Within r2SCAN+rVV10, BaAl₂O₄ (0001) covered by PdTe₂ (0001) (remark: this method failed a lab check: work of separation) is found to have an ideal work of separation (W_sep) of 0.432 J/m².